Task: estimate the r2SCAN+D3(BJ) result for GaAlP2 [#160].
Answer: volume of the conventional unit cell (hexagonal axes) 245.2 Å³ and number of formula units Z 3

Task: estimate the GGA-PBEsol result for YSi2 [#191].
Answer: unit-cell volume (3 atoms) 55.83 Å³ and volume per atom 18.61 Å³

Task: estimate the PET-OMat-S (machine-learned potential) result for TiMn4Mo5 [#123].
Answer: unit cell volume 138.6 Å³ and number of formula units Z 1

Q: What does GGA-PBEsol give for LiAg2Zn [#225]?
A: The volume of the conventional unit cell is 239.1 Å³, the number of atoms in the cell is 16 and the volume per atom is 14.95 Å³.